r2SCAN gives SnGe2O6 [No. 15] a 46 component of the elastic stiffness tensor in Voigt notation of -2.7 GPa.

r2SCAN gives Co8Pt3 [No. 12] a 11 component of the elastic stiffness tensor in Voigt notation of 329 GPa, a 12 component of the elastic stiffness tensor in Voigt notation of 193 GPa, a 13 component of the elastic stiffness tensor in Voigt notation of 143 GPa, a 22 component of the elastic stiffness tensor in Voigt notation of 264 GPa, a 23 component of the elastic stiffness tensor in Voigt notation of 183 GPa and a 33 component of the elastic stiffness tensor in Voigt notation of 335 GPa.

r2SCAN+U gives MnP2O6 [No. 15] a 46 component of the elastic stiffness tensor in Voigt notation of -10.3 GPa.

r2SCAN predicts that HfNi2Si2 [No. 129] has a 11 component of the elastic stiffness tensor in Voigt notation of 290 GPa, a 12 component of the elastic stiffness tensor in Voigt notation of 114 GPa, a 13 component of the elastic stiffness tensor in Voigt notation of 175 GPa, a 33 component of the elastic stiffness tensor in Voigt notation of 226 GPa, a 44 component of the elastic stiffness tensor in Voigt notation of 93.2 GPa and a 66 component of the elastic stiffness tensor in Voigt notation of 99.7 GPa.